{"formula": "Hf2WB6 (hafnium tungsten boride)", "sg": "P6/mmm", "xc": "r²SCAN", "optical reflectivity R at 450 nm [%]": 41, "optical reflectivity R at 550 nm [%]": 48, "optical reflectivity R at 633 nm [%]": 58, "optical reflectivity R at 650 nm [%]": 60}
{"formula": "Ni3Rh2", "sg": "Immm", "xc": "r²SCAN", "optical reflectivity R at 450 nm [%]": 70, "optical reflectivity R at 550 nm [%]": 70, "optical reflectivity R at 633 nm [%]": 72, "optical reflectivity R at 650 nm [%]": 72}
{"formula": "Ti4CrIn3", "sg": "P4/mmm", "xc": "r²SCAN", "optical reflectivity R at 450 nm [%]": 48, "optical reflectivity R at 550 nm [%]": 50, "optical reflectivity R at 633 nm [%]": 51, "optical reflectivity R at 650 nm [%]": 52}
{"formula": "K2CoBr6", "sg": "R-3m", "xc": "r2SCAN+U+rVV10", "optical reflectivity R at 450 nm [%]": 15, "optical reflectivity R at 550 nm [%]": 7, "optical reflectivity R at 633 nm [%]": 4, "optical reflectivity R at 650 nm [%]": 3}
{"formula": "half-Heusler NbCoSb", "xc": "r²SCAN", "optical reflectivity R at 450 nm [%]": 56, "optical reflectivity R at 550 nm [%]": 59, "optical reflectivity R at 633 nm [%]": 50, "optical reflectivity R at 650 nm [%]": 48}
{"formula": "Fe-Ni-Cu compound FeNi2Cu", "sg": "Pmmm", "xc": "r²SCAN", "optical reflectivity R at 450 nm [%]": 63, "optical reflectivity R at 550 nm [%]": 64, "optical reflectivity R at 633 nm [%]": 61, "optical reflectivity R at 650 nm [%]": 62}
{"formula": "Ag-In-Sn compound AgInSn", "sg": "Cm", "xc": "r²SCAN", "optical reflectivity R at 450 nm [%]": 75, "optical reflectivity R at 550 nm [%]": 75, "optical reflectivity R at 633 nm [%]": 75, "optical reflectivity R at 650 nm [%]": 75}
{"formula": "La5P4O", "sg": "I4", "xc": "r2SCAN+rVV10", "optical reflectivity R at 450 nm [%]": 28, "optical reflectivity R at 550 nm [%]": 29, "optical reflectivity R at 633 nm [%]": 31, "optical reflectivity R at 650 nm [%]": 31}